First-principles data

Compound; Space group; System; Functional; Result
NbZnAl; Imma; -; DFT-r2SCAN; "field gradient Vzz (Nb) 2.14 ×10²¹ V/m²; field gradient's asymmetry (Nb) 0.63; quadrupole coupling size (Nb) 16.5 MHz; highest NQR line (Nb) 2.67 MHz; field gradient Vzz (Zn) 1.36 ×10²¹ V/m²; field gradient's asymmetry (Zn) 0.57"
Ti5Ru3; P4/mmm; +2.4% biaxial strain in the (100) plane, other dimensions held; DFT-HSE06; calculated band gap 0.00 eV